Calculated properties

crystal, symmetry, functional, result
cubic CoAl2, No. 225, LDA, density of states within about 0.2 eV of the Fermi energy 0.608 states/eV per atom; average band velocity magnitude at EF 5.791 10⁵ m/s; polycrystalline shear modulus in the Voigt-Reuss-Hill approximation 55.47 GPa; Hill-averaged Young's modulus 146.1 GPa; elastic tensor component C11 215.8 GPa; elastic tensor component C12 91.96 GPa
cubic MgSc3C, No. 221, r2SCAN, density of states within about 0.2 eV of the Fermi energy 1.005 states/eV per atom; polycrystalline shear modulus in the Voigt-Reuss-Hill approximation 52.85 GPa; Hill-averaged Young's modulus 132.3 GPa; elastic tensor component C11 135.1 GPa; elastic tensor component C12 65.57 GPa; elastic tensor component C44 70.00 GPa